DFT results

Ti5Pd4P4 (No. 87)
functional: r2SCAN+DMFT at 600 K with a fixed double counting, paramagnetic
paramagnet's gap by DMFT: 0.0 eV
mass enhancement by DMFT: 1.15
electronic heat capacity coefficient γ by DMFT, per formula unit: 20.3 mJ/(mol K²)
instantaneous local moment by DMFT: 1.6 μB
lasting local moment by DMFT: 0.13 μB

Co2HfSi (No. 225), double counting: fixed, kelvin: 600
functional: r2SCAN+DMFT at 600 K with a fixed double counting, paramagnetic
paramagnet's gap by DMFT: 0.0 eV

Fe3RhGe4 (No. 146), double counting: fixed, bands: r2scan, kelvin: 600
functional: r2SCAN+DMFT at 600 K with a fixed double counting, paramagnetic
paramagnet's gap by DMFT: 0.0 eV
paramagnet's largest lasting local moment along one axis by DMFT: 0.84 μB
largest instantaneous local moment along one axis by DMFT: 1.89 μB

Mn3FeNiSi5 (No. 19), double counting: fixed, bands: pbesol, kelvin: 600
functional: PBEsol+DMFT at 600 K with a fixed double counting, paramagnetic
paramagnet's gap by DMFT: 0.0 eV
mass enhancement by DMFT: 1.77
electronic heat capacity coefficient γ by DMFT, per formula unit: 49.3 mJ/(mol K²)
paramagnet's largest lasting local moment along one axis by DMFT: 0.87 μB
largest instantaneous local moment along one axis by DMFT: 2.04 μB

Ho3Fe2Ge4 (No. 12)
functional: PBEsol+DMFT at 600 K with a fixed double counting, paramagnetic
remark: 4f levels left out; 4f moments left out
paramagnet's gap by DMFT: 0.0 eV
mass enhancement by DMFT: 1.60
electronic heat capacity coefficient γ by DMFT, per formula unit: 23.4 mJ/(mol K²)
largest instantaneous local moment along one axis by DMFT: 1.96 μB
paramagnet's largest lasting local moment along one axis by DMFT: 0.80 μB

Zr7Mn2Ru2AlO2 (No. 44), double counting: fixed, bands: pbesol, kelvin: 600
functional: PBEsol+DMFT at 600 K with a fixed double counting, paramagnetic
paramagnet's gap by DMFT: 0.0 eV
mass enhancement by DMFT: 1.95
electronic heat capacity coefficient γ by DMFT, per formula unit: 43.1 mJ/(mol K²)
lasting local moment by DMFT: 1.73 μB
instantaneous local moment by DMFT: 2.69 μB

FeCoNi2B2 (No. 42), double counting: fixed, bands: r2scan, kelvin: 600
functional: r2SCAN+DMFT at 600 K with a fixed double counting, paramagnetic
paramagnet's gap by DMFT: 0.0 eV
paramagnet's largest lasting local moment along one axis by DMFT: 1.05 μB
largest instantaneous local moment along one axis by DMFT: 2.00 μB

Zr2Nb4Fe7 (R-3m), u: 6.2, double counting: fixed, bands: pbesol, kelvin: 600
functional: PBEsol+DMFT at 600 K with U = 6.2 eV and a fixed double counting, paramagnetic
paramagnet's gap by DMFT: 0.0 eV
mass enhancement by DMFT: 2.22
electronic heat capacity coefficient γ by DMFT, per formula unit: 157.8 mJ/(mol K²)
paramagnet's largest lasting local moment along one axis by DMFT: 1.07 μB
largest instantaneous local moment along one axis by DMFT: 2.08 μB

NbMoMn4InSn (No. 123), double counting: fixed, bands: r2scan, kelvin: 600
functional: r2SCAN+DMFT at 600 K with a fixed double counting, paramagnetic
paramagnet's gap by DMFT: 0.0 eV

AcCoO3 (C2/c), double counting: following, kelvin: 600
functional: PBEsol+DMFT at 600 K, paramagnetic
paramagnet's gap by DMFT: 1.9 eV
paramagnet's largest lasting local moment along one axis by DMFT: 3.60 μB
largest instantaneous local moment along one axis by DMFT: 3.65 μB

LuFe4As2 (P42/mnm), double counting: fixed, bands: r2scan, kelvin: 600
functional: r2SCAN+DMFT at 600 K with a fixed double counting, paramagnetic
paramagnet's gap by DMFT: 0.0 eV
paramagnet's largest lasting local moment along one axis by DMFT: 1.08 μB
largest instantaneous local moment along one axis by DMFT: 2.08 μB

Co2Rh4Be3Al2 (R-3m)
functional: PBEsol+DMFT at 600 K with a fixed double counting, paramagnetic
paramagnet's gap by DMFT: 0.0 eV
mass enhancement by DMFT: 1.96
electronic heat capacity coefficient γ by DMFT, per formula unit: 41.1 mJ/(mol K²)
largest instantaneous local moment along one axis by DMFT: 1.56 μB
paramagnet's largest lasting local moment along one axis by DMFT: 0.74 μB

titanium(II) telluride (No. 194), double counting: fixed, bands: r2scan, kelvin: 600
functional: r2SCAN+DMFT at 600 K with a fixed double counting, paramagnetic
paramagnet's gap by DMFT: 0.0 eV
paramagnet's largest lasting local moment along one axis by DMFT: 0.92 μB
largest instantaneous local moment along one axis by DMFT: 1.84 μB

CoNi7 (No. 229), double counting: fixed, bands: r2scan, kelvin: 600
functional: r2SCAN+DMFT at 600 K with a fixed double counting, paramagnetic
paramagnet's gap by DMFT: 0.0 eV
paramagnet's largest lasting local moment along one axis by DMFT: 1.26 μB
largest instantaneous local moment along one axis by DMFT: 1.71 μB

Ni2VGa (Fm-3m), double counting: fixed, bands: r2scan, kelvin: 600
functional: r2SCAN+DMFT at 600 K with a fixed double counting, paramagnetic
paramagnet's gap by DMFT: 0.0 eV
mass enhancement by DMFT: 1.35
electronic heat capacity coefficient γ by DMFT, per formula unit: 7.9 mJ/(mol K²)
paramagnet's largest lasting local moment along one axis by DMFT: 0.27 μB
largest instantaneous local moment along one axis by DMFT: 1.83 μB

MnPd4 (No. 87), double counting: fixed, kelvin: 600
functional: r2SCAN+DMFT at 600 K with a fixed double counting, paramagnetic
paramagnet's gap by DMFT: 0.0 eV
paramagnet's largest lasting local moment along one axis by DMFT: 4.20 μB
largest instantaneous local moment along one axis by DMFT: 4.24 μB

ThVC2 (No. 194), double counting: fixed, bands: r2scan, kelvin: 600
functional: r2SCAN+DMFT at 600 K with a fixed double counting, paramagnetic
paramagnet's gap by DMFT: 0.0 eV
mass enhancement by DMFT: 1.12
electronic heat capacity coefficient γ by DMFT, per formula unit: 5.7 mJ/(mol K²)
paramagnet's largest lasting local moment along one axis by DMFT: 0.15 μB
largest instantaneous local moment along one axis by DMFT: 1.69 μB

FeCo (No. 227)
functional: r2SCAN+DMFT at 600 K with a fixed double counting, paramagnetic
paramagnet's gap by DMFT: 0.0 eV
largest instantaneous local moment along one axis by DMFT: 2.43 μB
paramagnet's largest lasting local moment along one axis by DMFT: 1.96 μB
experiment: FeCo (phase not stated): band gap 0 eV (metallic, no gap)

ZrFeBi (No. 216), double counting: fixed, bands: pbesol, kelvin: 600
functional: PBEsol+DMFT at 600 K with a fixed double counting, paramagnetic
paramagnet's gap by DMFT: 0.0 eV
mass enhancement by DMFT: 2.64
electronic heat capacity coefficient γ by DMFT, per formula unit: 41.1 mJ/(mol K²)
paramagnet's largest lasting local moment along one axis by DMFT: 1.15 μB
largest instantaneous local moment along one axis by DMFT: 1.94 μB

KBaFe3CoAs4 (No. 37), double counting: fixed, bands: r2scan, kelvin: 600
functional: r2SCAN+DMFT at 600 K with a fixed double counting, paramagnetic
paramagnet's gap by DMFT: 0.0 eV
paramagnet's largest lasting local moment along one axis by DMFT: 0.86 μB
largest instantaneous local moment along one axis by DMFT: 2.07 μB

MnFeGe (P-3m1), double counting: fixed, kelvin: 600
functional: r2SCAN+DMFT at 600 K with a fixed double counting, paramagnetic
paramagnet's gap by DMFT: 0.0 eV
paramagnet's largest lasting local moment along one axis by DMFT: 3.08 μB
largest instantaneous local moment along one axis by DMFT: 3.34 μB

YMn6Ge6 (P6/mmm)
functional: r2SCAN+DMFT at 600 K with a fixed double counting, paramagnetic
paramagnet's gap by DMFT: 0.0 eV
largest instantaneous local moment along one axis by DMFT: 2.56 μB
paramagnet's largest lasting local moment along one axis by DMFT: 1.80 μB

MnZn2As2 (No. 166), u: 5.4, double counting: fixed, bands: r2scan, kelvin: 600
functional: r2SCAN+DMFT at 600 K with U = 5.4 eV and a fixed double counting, paramagnetic
paramagnet's gap by DMFT: 0.0 eV
paramagnet's largest lasting local moment along one axis by DMFT: 4.32 μB
largest instantaneous local moment along one axis by DMFT: 4.38 μB

Dy3CoO6 (No. 36), double counting: following, bands: pbesol, kelvin: 600
functional: PBEsol+DMFT at 600 K with no U on the anions, paramagnetic
remark: 4f levels left out; 4f moments left out
paramagnet's gap by DMFT: 1.5 eV
paramagnet's largest lasting local moment along one axis by DMFT: 3.50 μB
largest instantaneous local moment along one axis by DMFT: 3.56 μB

TaMoC (C2/m)
functional: PBEsol+DMFT at 600 K with a fixed double counting, paramagnetic
paramagnet's gap by DMFT: 0.0 eV
mass enhancement by DMFT: 1.10
electronic heat capacity coefficient γ by DMFT, per formula unit: 2.9 mJ/(mol K²)
largest instantaneous local moment along one axis by DMFT: 1.74 μB
paramagnet's largest lasting local moment along one axis by DMFT: 0.10 μB

NiPd6InTe (No. 12), u: 7.2, double counting: fixed, bands: pbesol, kelvin: 600
functional: PBEsol+DMFT at 600 K with U = 7.2 eV and a fixed double counting, paramagnetic
paramagnet's gap by DMFT: 0.0 eV
paramagnet's largest lasting local moment along one axis by DMFT: 0.82 μB
largest instantaneous local moment along one axis by DMFT: 1.07 μB

TiNbMn4 (No. 186), double counting: fixed, bands: r2scan, kelvin: 600
functional: r2SCAN+DMFT at 600 K with a fixed double counting, paramagnetic
paramagnet's gap by DMFT: 0.0 eV
paramagnet's largest lasting local moment along one axis by DMFT: 0.83 μB
largest instantaneous local moment along one axis by DMFT: 2.21 μB

FeGa6Sn2 (No. 38)
functional: r2SCAN+DMFT at 600 K with a fixed double counting, paramagnetic
paramagnet's gap by DMFT: 0.0 eV
mass enhancement by DMFT: 1.36
electronic heat capacity coefficient γ by DMFT, per formula unit: 13.6 mJ/(mol K²)
largest instantaneous local moment along one axis by DMFT: 1.80 μB
paramagnet's largest lasting local moment along one axis by DMFT: 0.49 μB

NdCr2Fe2Al8 (Fmmm), double counting: fixed, bands: pbesol, kelvin: 600
functional: PBEsol+DMFT at 600 K with a fixed double counting, paramagnetic
remark: 4f levels left out; 4f moments left out
paramagnet's gap by DMFT: 0.0 eV
mass enhancement by DMFT: 2.98
electronic heat capacity coefficient γ by DMFT, per formula unit: 130.6 mJ/(mol K²)
lasting local moment by DMFT: 1.88 μB
instantaneous local moment by DMFT: 2.69 μB

Zr2Cr3Bi (P21/m), double counting: fixed, bands: pbesol, kelvin: 600
functional: PBEsol+DMFT at 600 K with a fixed double counting, paramagnetic
paramagnet's gap by DMFT: 0.0 eV
mass enhancement by DMFT: 2.00
electronic heat capacity coefficient γ by DMFT, per formula unit: 28.4 mJ/(mol K²)
paramagnet's largest lasting local moment along one axis by DMFT: 1.52 μB
largest instantaneous local moment along one axis by DMFT: 2.65 μB

AcFe2Ge2 (No. 139), double counting: fixed, bands: r2scan, kelvin: 600
functional: r2SCAN+DMFT at 600 K with a fixed double counting, paramagnetic
paramagnet's gap by DMFT: 0.0 eV
paramagnet's largest lasting local moment along one axis by DMFT: 0.96 μB
largest instantaneous local moment along one axis by DMFT: 2.04 μB

NiAlO2 (C2/m), u: 5.0, double counting: following, bands: pbesol, kelvin: 600
functional: PBEsol+DMFT at 600 K with U = 5 eV, paramagnetic
paramagnet's gap by DMFT: 0.0 eV
mass enhancement by DMFT: 2.28
electronic heat capacity coefficient γ by DMFT, per formula unit: 16.8 mJ/(mol K²)
paramagnet's largest lasting local moment along one axis by DMFT: 0.57 μB
largest instantaneous local moment along one axis by DMFT: 1.16 μB